Simulation summary

DFT-PBE run on orthorhombic Al3GaP3As in Pmm2 finished: unit-cell volume = 172.0 Å³, number of formula units Z = 1
DFT-PBEsol run on orthorhombic Rh4CoEuP2 in Immm finished: unit cell volume = 232.2 Å³, number of atoms in the cell = 16
r2SCAN+U run on monoclinic Cu3K5O4 in P21 finished: cell volume V (24 atoms) = 507.4 Å³
r2SCAN+rVV10 run on tetragonal Ir6Sr2NaKSi6 in P4mm finished: unit-cell volume (16 atoms) = 304.0 Å³
DFT (LDA) run on trigonal AlGaBAs3 in P3m1 finished: volume of the conventional unit cell (6 atoms) = 117.1 Å³
optB88-vdW run on FeSi-type ReSi finished: cell volume V (Z = 4) = 111.6 Å³
SevenNet-0 (machine-learned potential) run on monoclinic Al5CuRu2IrCo in Pm finished: unit-cell volume (Z = 1) = 131.3 Å³
DFT-r2SCAN run on tetragonal Al2GaInSb4 in I-4 finished: unit-cell volume (16 atoms) = 489.8 Å³, volume per atom = 30.61 Å³
DFT-r2SCAN run on rhombohedral InNiGe in R-3m finished: unit cell volume (hexagonal axes, Z = 6) = 310.5 Å³
DFT-HSE06 run on orthorhombic Zn2MgSSe2 in Imm2 finished: cell volume = 276.5 Å³, number of formula units Z = 2
DFT-r2SCAN run on WNi4Al in F-43m (remark: doubtful) finished: unit cell volume = 283.8 Å³, number of formula units Z = 4
DFT-r2SCAN run on BaLa2Rh9 in R-3m finished: cell volume (hexagonal axes) = 661.3 Å³, number of atoms in the cell = 36
DFT-r2SCAN run on trigonal Al3Y2ScN6 in P3m1 finished: unit cell volume = 162.2 Å³, number of atoms in the cell = 12
DFT-HSE06 run on tetragonal MgSO4 in I-4 finished: volume of the conventional unit cell = 212.3 Å³, number of atoms in the cell = 12, volume per atom = 17.69 Å³
DFT-HSE06 run on tetragonal AlAu2In in P4/mmm finished: unit-cell volume (4 atoms) = 74.78 Å³, volume per atom = 18.69 Å³
PET-MAD-S 1.6 (machine-learned potential) run on hexagonal Zn3RhLa3Ge2 in P-62m finished: volume of the unit cell = 195.4 Å³, number of formula units Z = 1
DFT-PBEsol run on monoclinic K2Cu2CdC6N6 in C2/m finished: unit cell volume = 627.0 Å³, number of formula units Z = 2
DFT-PBEsol run on cubic Al2PdPt in Fm-3m finished: unit-cell volume (Z = 4) = 226.9 Å³, volume per atom = 14.18 Å³
DFT-HSE06 run on trigonal Ni9PtMn2 in P-3m1 finished: unit-cell volume (12 atoms) = 146.3 Å³, volume per atom = 12.19 Å³
MACE-MPA-0 (machine-learned potential) run on orthorhombic ZrBaTe3 in Cmmm finished: cell volume V = 710.1 Å³, number of formula units Z = 4
MACE-MPA-0 (machine-learned potential) run on orthorhombic PtPdHf2Ge2 in Pmc21 finished: cell volume (12 atoms) = 204.3 Å³, volume per atom = 17.03 Å³
BEEF-vdW run on tetragonal Pd5FeCo2 in I4/mmm finished: unit cell volume = 229.2 Å³, number of formula units Z = 2
r2SCAN+U run on BiCoF5 in C2/c finished: volume of the unit cell (28 atoms) = 437.6 Å³
DFT-PBEsol run on dhcp Pd in P63/mmc finished: unit cell volume (4 atoms) = 58.24 Å³